First-principles data

Q: What does DFT-PBE give for Ba₄PbSn₅O₁₅ [P4/mmm]?
A: The unit-cell volume is 364.1 Å³ and the number of atoms in the cell is 25.

Q: What does DFT (r2SCAN) give for Zn4Se3S [P-43m]?
A: The unit-cell volume is 175.1 Å³ and the number of formula units Z is 1.

Q: What does mBEEF give for Y₃Sc₃In₂N₈ [P2/m]?
A: The unit-cell volume (16 atoms) is 207.7 Å³.

Q: What does rev-vdW-DF2 give for Sc2BiTe [C2/m]?
A: The unit-cell volume (Z = 2) is 211.4 Å³.

Task: estimate the DFT (r2SCAN) result for MgCdHgTe₃ [Imm2].
Answer: unit-cell volume (12 atoms) 418.0 Å³ and volume per atom 34.83 Å³

Task: estimate the MACE-MPA-0 (machine-learned potential) result for ordered Nb₀.₈Ta₀.₂N [I4/mmm].
Answer: unit-cell volume (20 atoms) 221.1 Å³

Task: estimate the DFT (r2SCAN) result for Mo12Co3Ir [Fm-3].
Answer: unit-cell volume 943.9 Å³, number of atoms in the cell 64 and volume per atom 14.75 Å³

Task: estimate the DFT (r2SCAN) result for LiGeSe₂ [C2/m].
Answer: unit-cell volume 400.5 Å³ and number of formula units Z 4

Task: estimate the vdW-DF3-opt1 result for FeSi-type PtAl.
Answer: unit-cell volume (8 atoms) 117.2 Å³

Q: What does CHGNet 0.3.0 (machine-learned potential) give for Pd₄S₅F₃ [Imm2]?
A: The unit-cell volume (Z = 2) is 453.4 Å³.

Q: What does DFT (LDA) give for GaIn2BN4 [Pm]?
A: The unit-cell volume is 91.76 Å³ and the number of formula units Z is 1.

Task: estimate the PET-OMat-S (machine-learned potential) result for SnC [P3m1].
Answer: unit-cell volume 101.2 Å³, number of formula units Z 3 and volume per atom 16.87 Å³

Q: What does r2SCAN+U give for CaMg₁₄CoO₁₆ [Pmmm]?
A: The unit-cell volume is 308.8 Å³, the number of atoms in the cell is 32 and the volume per atom is 9.650 Å³.

Q: What does DFT (r2SCAN) give for MnFe₃B [Amm2]?
A: The unit-cell volume (20 atoms) is 209.2 Å³ and the volume per atom is 10.46 Å³.

Task: estimate the DFT (r2SCAN) result for Rb3SeBr [R-3m].
Answer: unit-cell volume (hexagonal axes) 1399 Å³ and number of formula units Z 6

Task: estimate the r2SCAN+rVV10 result for Cs₂HfF₆ [P3̄m1].
Answer: unit-cell volume 169.0 Å³ and number of atoms in the cell 9

Q: What does PBE+U give for CoVO2F2 [Ama2]?
A: The unit-cell volume (Z = 8) is 546.7 Å³.

Task: estimate the DFT (r2SCAN) result for Sc₆Ag₅ [Immm].
Answer: unit-cell volume (Z = 2) 462.7 Å³ and volume per atom 21.03 Å³

Task: estimate the GFN1-xTB (tight binding) result for InAs [Cmcm] (remark: doubtful: it relaxed to a cell whose proportions differ from the given one's by over 8%).
Answer: unit-cell volume (24 atoms) 443.9 Å³

Q: What does OFR2 give for Sc₂OsPd [P4/mmm]?
A: The unit-cell volume (Z = 1) is 67.33 Å³.

Task: estimate the PET-OMat-S (machine-learned potential) result for PdFe₂ [C2/m] (remark: not the ground state; doubtful: it relaxed to a cell whose proportions differ from the given one's by over 8%).
Answer: unit-cell volume (6 atoms) 79.32 Å³

Q: What does DFT-PBEsol give for paratellurite (TeO₂)?
A: The unit-cell volume (12 atoms) is 174.1 Å³ and the volume per atom is 14.51 Å³.

Q: What does DFT (r2SCAN) give for ScTc₂Be₉ [P6₃/mmc]?
A: The unit-cell volume (Z = 2) is 236.2 Å³ and the volume per atom is 9.840 Å³.

Task: estimate the DFT (r2SCAN) result for WTeO₆ [R3̄].
Answer: unit-cell volume (hexagonal axes) 291.3 Å³, number of atoms in the cell 24 and volume per atom 12.14 Å³